{"formula": "MgAl₂Te₄", "sg": "R-3m, No. 166", "xc": "r2SCAN+rVV10", "formation energy per atom [eV per atom]": -0.66}
{"formula": "AuSn₂Sb₃", "sg": "Cc, No. 9", "xc": "PET-OMat-S (machine-learned potential)", "formation energy per atom [eV per atom]": -0.01}
{"formula": "Pb₄SSe₂Te", "sg": "I-42m, No. 121", "xc": "PET-MAD-S 1.6 (machine-learned potential)", "formation energy per atom [eV per atom]": -0.40}
{"formula": "Tl2TiCl4F2", "sg": "C2/m", "xc": "r2SCAN+rVV10", "formation energy per atom [eV per atom]": -2.12}
{"formula": "GaTeSe2", "sg": "P1", "xc": "r2SCAN+rVV10", "formation energy per atom [eV per atom]": -0.34}
{"formula": "C14H11NO3S", "sg": "P-1", "xc": "r2SCAN+rVV10", "formation energy per atom [eV per atom]": -0.18}
{"formula": "GaSe₂", "sg": "P-1, No. 2", "xc": "r2SCAN+rVV10", "formation energy per atom [eV per atom]": -0.47}
{"formula": "KAuCl₂", "sg": "R-3m, No. 166", "xc": "r2SCAN+rVV10", "formation energy per atom [eV per atom]": -1.22}
{"formula": "L12 Mn₃Sb", "sg": "Pm-3m, No. 221", "xc": "r2SCAN", "formation energy per atom [eV per atom]": -0.08}
{"formula": "Ni₂BC", "sg": "Amm2, No. 38", "case": "periodic 1/1 multilayer", "xc": "RPA@r2SCAN", "formation energy per atom [eV per atom]": 0.19}
{"formula": "NaOsBr₅", "sg": "C2/c, No. 15", "xc": "r2SCAN+rVV10", "formation energy per atom [eV per atom]": -0.61}
{"formula": "Ba₂P₂O₇", "sg": "Pnma, No. 62", "xc": "r2SCAN", "formation energy per atom [eV per atom]": -3.02}
{"formula": "AcSF", "sg": "P4/nmm, No. 129", "xc": "r2SCAN", "formation energy per atom [eV per atom]": -3.51}
{"formula": "Ag₁₂Sb₄S₁₃", "sg": "I-43m, No. 217", "xc": "r2SCAN", "formation energy per atom [eV per atom]": -0.17}
{"formula": "ScZrCu₂", "sg": "P4/mmm, No. 123", "xc": "r2SCAN", "formation energy per atom [eV per atom]": -0.18}
{"formula": "ScSbTe", "sg": "Pnma, No. 62", "xc": "r2SCAN+rVV10", "formation energy per atom [eV per atom]": -0.99}